Rh<sub>4</sub>Zn<sub>3</sub>As (rhodium zinc arsenide) [No. 123] by DFT (PBEsol) → unit cell volume (Z = 1) 106.0 Å³, volume per atom 13.25 Å³
Ca2PdPtO6 [P312] by SevenNet-0 (machine-learned potential) → unit-cell volume 141.1 Å³, number of atoms in the cell 10
BaSrCdF<sub>6</sub> (barium strontium cadmium fluoride) [No. 44] by DFT-LDA → conventional cell volume 275.2 Å³, number of formula units Z 2, volume per atom 15.29 Å³
SrPd<sub>3</sub>Ge<sub>2</sub> (strontium palladium germanide) [No. 74] by r2SCAN meta-GGA → volume of the unit cell (24 atoms) 448.1 Å³
Al<sub>2</sub>AsGa<sub>2</sub>Sb<sub>3</sub> [No. 25] by TPSS → volume of the conventional unit cell (8 atoms) 223.8 Å³
Cd<sub>6</sub>S<sub>5</sub>Te [No. 8] by rVV10 → volume of the conventional unit cell 651.8 Å³, number of atoms in the cell 24
CoAu3 [R-3m] by HSE06 hybrid DFT → volume of the conventional unit cell (hexagonal axes, Z = 3) 199.1 Å³
Al<sub>3</sub>AsP<sub>2</sub> [No. 156] by PET-OMAD-S (machine-learned potential) → unit cell volume 127.4 Å³, number of formula units Z 1, volume per atom 21.24 Å³